Calculated properties

r2SCAN+rVV10 and r2SCAN gives Ag2InAlTe4 in I-4, tetragonal a piezoelectric stress coefficient e33 maximized over crystal orientation of 0.12 C/m2, a max. longitudinal piezo coefficient d of 2.9 pC/N, a maximum shear piezoelectric coefficient d of 6.5 pC/N, a hydrostatic piezoelectric strain coefficient (magnitude) of 0.0 pC/N, a maximum longitudinal g coefficient of 30.9 mV m/N and a maximum thickness-mode electromechanical coupling coefficient k_t² of 0.2 %. LDA predicts that RbCaIrH6 in F-43m, cubic has an electron band mass of 0.64 m_0. r2SCAN predicts that alumina in P2/c, monoclinic has a mean Bader basin volume V_Bader of Al of 3.3 Å^3 and a mean Bader basin volume V_Bader of O of 13.1 Å^3. PBEsol gives CaRuAsF(101) in P4/nmm, tetragonal (10.8-Å-thick slab) an average DOS within approximately ±0.2 eV of the Fermi level of 0.301 states/eV per atom. r2SCAN+rVV10 gives Rb3InNp3S8 in R-3m an average volume per atom of 29.1 A^3/atom. r2SCAN+rVV10, against HSE06's band edges predicts that interstitial Cl in AgCuIn2Te2Se2 in C2, monoclinic has an acceptor CTL w.r.t. VBM of 0.54 eV and an ionization energy of the deepest defect level, measured from the nearer band edge of 0.24 eV. r2SCAN gives Sr4ON2 in Fd-3m, cubic a magnetic moment per atom of 0.00 Bohr magnetons per atom. r2SCAN gives YBi(PO4)2 in I-4m2 a stiffness matrix element C11 of 242 GPa, a stiffness matrix element C12 of 35.3 GPa, a stiffness matrix element C13 of 97.7 GPa, a stiffness matrix element C33 of 358 GPa, a stiffness matrix element C44 of 54.2 GPa and a stiffness matrix element C66 of 10.8 GPa. r2SCAN predicts that barium titanate in C2/c, monoclinic has an electron density-of-states effective mass of 14 m_0, a CB effective density of states at 300 K of 1.4e+21 per cm³, an energy separation between the two lowest conduction bands of 0.00 eV, an effective mass of holes of 11 m_0, a DOS effective mass m*_DOS (holes) of 11 m_0 and an effective density of states in the valence band at 300 K of 9.1e+20 per cm³. r2SCAN gives Ag3PdCl6F2 in C2/m, monoclinic a saturation magnetization of 0.043 T and a DOS spin polarization at EF of -35 %. r2SCAN predicts that YAg5S4 in Immm has an energy separation ΔE to the next valence band of 0.09 eV. r2SCAN predicts that Ce2InGe2 in P4/mbm, tetragonal has a mean Bader basin volume V_Bader of Ce of 22.8 Å^3, a mean Bader basin volume V_Bader of In of 28.7 Å^3 and a mean Bader basin volume V_Bader of Ge of 25.6 Å^3. r2SCAN predicts that Ca6Zn16N in Im-3m, cubic has an average volume per atom of 17.8 A^3/atom. r2SCAN gives silver pyrosilicate in C2/m, monoclinic an effective mass of electrons at an angle of 3° to the crystallographic a axis of 0.43 m_0, an effective mass of electrons along the crystallographic b axis of 0.56 m_0 and a me* (3° from c*) of 0.70 m_0. r2SCAN predicts that Ag3IrCl2F6 in C2/m, monoclinic has an unscreened plasma frequency of 0.25 eV, a root-mean-square Fermi velocity of 1.05 ×10⁵ m/s, a ħω_p,min of 0.17 eV, a maximum plasma energy ħω_p of 0.33 eV and a resistivity scaling figure of merit ρλ for the best axis of 701 ×10⁻¹⁶ Ω m². r2SCAN predicts that Ca2RhHfO6 in P21/c, monoclinic has an average on-site force constant of Ca of 107 N/m, an average on-site force constant of Rh of 548 N/m, an average on-site force constant of Hf of 315 N/m and an average on-site force constant of O of 180 N/m.